{"compound": "cubic Ca1 Fe4 Ta1", "space_group": "F-43m, #216", "method": "DFT-PBEsol", "cell volume V (Z = 4) [Å³]": 326.6}
{"compound": "monoclinic Cd1 Hg1 Te2", "space_group": "Cm, #8", "method": "Stillinger-Weber (force field)", "volume of the unit cell [Å³]": 541.4, "number of formula units Z": 4}
{"compound": "monoclinic Al1 Cu3 Ni1", "space_group": "Cm, #8", "method": "DFT-PBEsol", "unit cell volume [Å³]": 117.5, "number of formula units Z": 2}
{"compound": "tetragonal Mn1 N1 V1", "space_group": "I-4m2, #119", "method": "MACE-MPA-0 (machine-learned potential)", "cell volume [Å³]": 118.6, "number of atoms in the cell": 12, "volume per atom [Å³]": 9.880}
{"compound": "KNa3Cr4Te8", "space_group": "R-3m", "method": "r2SCAN+rVV10", "unit-cell volume (hexagonal axes) [Å³]": 1263, "number of atoms in the cell": 48, "volume per atom [Å³]": 26.32}
{"compound": "Zr2NbSb", "space_group": "Ama2", "method": "DFT-r2SCAN", "unit-cell volume [Å³]": 332.7, "number of atoms in the cell": 16}
{"compound": "tetragonal B1 Ba3 N3", "space_group": "P4/mmm, #123", "method": "DFT-r2SCAN", "volume of the unit cell (7 atoms) [Å³]": 147.7}
{"compound": "tetragonal Fe1 Ge1 La1", "space_group": "P4/nmm, #129", "method": "DFT-r2SCAN", "conventional cell volume (6 atoms) [Å³]": 129.2}